Calculated properties

Q: What does HSE give for In₂Lu₆N (space group Fm3̄m, no. 225)?
A: The DOS within ~0.2 eV of E_F is 0.695 states/eV per atom.

Task: estimate the r²SCAN result for MgSc2Pd3 (space group P4/mmm) (at 2.5 GPa) (remark: doubtful).
Answer: DOS within ~0.2 eV of E_F 0.451 states/eV per atom

Q: What does GGA-PBEsol give for α-MoB₂ (112̄0) (4.5 Å thin film)?
A: The DOS within ~0.2 eV of E_F is 0.584 states/eV per atom.

Task: estimate the optB88-vdW result for InPt₂Ca₂ (100) (space group C2/c, no. 15) (4.8 Å thin film).
Answer: DOS within ~0.2 eV of E_F 0.540 states/eV per atom

Q: What does r2SCAN+rVV10 give for Au₅Co (space group Cmmm, no. 65) (remark: not the ground state)?
A: The DOS within ~0.2 eV of E_F is 0.315 states/eV per atom, the electron spin polarization in an energy window around E_F is -20.93 % and the maximum atom-resolved spin moment is 2.051 μB.

Q: What does PBEsol+SOC give for Co2NiPd (space group P4/nmm)?
A: The DOS within ~0.2 eV of E_F is 1.104 states/eV per atom, the maximum atom-resolved spin moment is 1.805 μB and the largest orbital moment magnitude on any atom is 0.089 μB.

Task: estimate the r²SCAN result for ZnAg₄Mg₂Ba (space group R3̄m, no. 166).
Answer: DOS within ~0.2 eV of E_F 0.430 states/eV per atom

Task: estimate the r²SCAN result for AuRhWV (space group Pmmm, no. 47).
Answer: DOS within ~0.2 eV of E_F 0.751 states/eV per atom, average band velocity magnitude at E_F 3.828 10⁵ m/s, G_VRH 125.2 GPa, Young's modulus E in the Hill approximation 323.4 GPa, Poisson's ratio ν_H in the Hill approximation 0.292 and longitudinal wave velocity of the polycrystalline aggregate 5.316 km s⁻¹

Q: What does HISS give for AlNb₂ (space group I4/mmm, no. 139)?
A: The DOS within ~0.2 eV of E_F is 0.689 states/eV per atom and the average band velocity magnitude at E_F is 4.071 10⁵ m/s.

Q: What does optPBE-vdW give for AlRhRu₂ (space group P4/mmm, no. 123)?
A: The DOS within ~0.2 eV of E_F is 1.329 states/eV per atom, the average band velocity magnitude at E_F is 2.873 10⁵ m/s, the G_VRH is 79.36 GPa, the Young's modulus E in the Hill approximation is 213.3 GPa, the second-order elastic constant C11 is 392.5 GPa and the second-order elastic constant C12 is 99.40 GPa.

Task: estimate the r²SCAN result for BiIn₃Pd₂ (space group Fmm2, no. 42).
Answer: DOS within ~0.2 eV of E_F 0.364 states/eV per atom, G_VRH 32.24 GPa, Young's modulus E in the Hill approximation 86.02 GPa, Poisson's ratio ν_H in the Hill approximation 0.334, longitudinal wave velocity of the polycrystalline aggregate 3.605 km s⁻¹ and transverse elastic wave velocity in the polycrystal 1.800 km s⁻¹

Task: estimate the HSE result for ZnNiPtAg (space group I4̄m2, no. 119).
Answer: DOS within ~0.2 eV of E_F 0.353 states/eV per atom and average band velocity magnitude at E_F 8.664 10⁵ m/s

Task: estimate the GAM result for Sn₃Au₂Sc₃ (space group P6̄2m, no. 189).
Answer: DOS within ~0.2 eV of E_F 0.576 states/eV per atom

Q: What does HISS+SOC give for Sn₂CuPd₂ (space group P3̄m1, no. 164) (lattice fixed to that of Pd₂AgSn₂)?
A: The DOS within ~0.2 eV of E_F is 0.239 states/eV per atom.

Task: estimate the MS-PBEl result for Mo₄V₃ (space group I4/mmm, no. 139).
Answer: DOS within ~0.2 eV of E_F 0.601 states/eV per atom

Q: What does GGA-PBEsol give for MnFeCo3PtNi2 (space group P2/m) (+3.6% biaxial strain in the (001) plane, other dimensions held)?
A: The DOS within ~0.2 eV of E_F is 1.059 states/eV per atom, the electron spin polarization in an energy window around E_F is -40.78 %, the maximum atom-resolved spin moment is 3.184 μB, the strain energy per atom is 41.29 meV per atom and the half-trace of the in-plane stress tensor (compression negative) is 15.05 GPa.

Task: estimate the HSE result for FePdOTe (space group P4/nmm, no. 129).
Answer: DOS within ~0.2 eV of E_F 0.336 states/eV per atom, electron spin polarization in an energy window around E_F -3.23 % and maximum atom-resolved spin moment 3.727 μB

Task: estimate the LDA result for Ru₂CaGeAs (space group I4mm, no. 107) (+1% equibiaxial strain in (100), other strain components zero).
Answer: DOS within ~0.2 eV of E_F 0.544 states/eV per atom

Q: What does GGA-PBEsol give for AuSbO₂ (space group R3̄m, no. 166)?
A: The DOS within ~0.2 eV of E_F is 0.838 states/eV per atom and the average band velocity magnitude at E_F is 3.576 10⁵ m/s.

Task: estimate the LDA (VWN) result for AuSb₂ (space group Pnnm, no. 58).
Answer: DOS within ~0.2 eV of E_F 0.483 states/eV per atom

Task: estimate the r²SCAN result for CsCl-type YMg.
Answer: DOS within ~0.2 eV of E_F 1.178 states/eV per atom and average band velocity magnitude at E_F 3.371 10⁵ m/s

Q: What does GGA-PBEsol give for Ta2AlC MAX phase (space group P63/mmc) (at 10 GPa)?
A: The DOS within ~0.2 eV of E_F is 0.318 states/eV per atom.

Q: What does HSE give for Al₂ZnAuY (space group I4mm, no. 107) (lattice fixed to that of YCuZnAl₂)?
A: The DOS within ~0.2 eV of E_F is 0.294 states/eV per atom.

Task: estimate the r²SCAN result for Ge3Se4 (space group C2/m) (+1.6% biaxial strain in the (010) plane, other dimensions held).
Answer: DOS within ~0.2 eV of E_F 0.359 states/eV per atom, strain energy per atom 3.753 meV per atom and half-trace of the in-plane stress tensor (compression negative) 1.694 GPa

Task: estimate the r²SCAN result for Al₂In₂NAs₃ (space group Amm2, no. 38) (strained +6.75% in shear between [100] and [001]) (remark: doubtful: the average over energy may be far from the value at the Fermi level itself, and can even change the other way).
Answer: DOS within ~0.2 eV of E_F 0.106 states/eV per atom

Q: What does r²SCAN give for LaBa₃ (space group Pm3̄m, no. 221) (remark: doubtful)?
A: The DOS within ~0.2 eV of E_F is 1.917 states/eV per atom.

Task: estimate the GGA-PBEsol result for In₂AgMnTe₄ (space group I4̄2m, no. 121) (-1.5% biaxial strain parallel to (001)).
Answer: DOS within ~0.2 eV of E_F 0.357 states/eV per atom, electron spin polarization in an energy window around E_F -78.36 %, maximum atom-resolved spin moment 3.899 μB, strain energy per atom 1.382 meV per atom and half-trace of the in-plane stress tensor (compression negative) -0.466 GPa

Task: estimate the rMS-RPBEl result for W₂Ta (space group Fd3̄m, no. 227).
Answer: DOS within ~0.2 eV of E_F 0.893 states/eV per atom

Task: estimate the HSE12 result for Sn₃Ir₂ (space group C2/c, no. 15).
Answer: DOS within ~0.2 eV of E_F 0.225 states/eV per atom

Task: estimate the GGA-PBEsol result for Ru₂WSi (110) (space group P4/mmm, no. 123) (6.0 Å thin film).
Answer: DOS within ~0.2 eV of E_F 0.746 states/eV per atom

Task: estimate the LDA result for the (100) surface of CaRhSi (space group P4/nmm) (4.1 Å film).
Answer: DOS within ~0.2 eV of E_F 0.918 states/eV per atom

Q: What does GGA-PBEsol give for Cr₂Y₂C₃ (space group C2/m, no. 12) (+2% equibiaxial strain in (001), other strain components zero)?
A: The DOS within ~0.2 eV of E_F is 0.677 states/eV per atom, the strain energy per atom is 12.02 meV per atom and the half-trace of the in-plane stress tensor (compression negative) is 6.987 GPa.